First-principles data

compound	space group	method	work of adhesion to Ag(111) by r2SCAN [J/m²]
CdBaO₂	P3₁21, No. 152	DFT-r2SCAN	0.49